Calculated properties

hybrid DFT (HSE06) run on FeNiZnF₆ in P4₂nm, tetragonal finished: theoretical direct band gap = 3.35 eV